First-principles data

Compound, Symmetry, Method, Remark, Magnetic moment per formula unit [μB]
Nb2Ru, P-3m1, r²SCAN, -, 0.00
GdVO4, P4/nbm, optB86b-vdW+U+SOC, other calculations of this phase find no net moment, 6.95